Calculated properties

AgCuIn2Se4 in I-4
functional: LDA
cell volume: 401.8 Å³
number of atoms in the cell: 16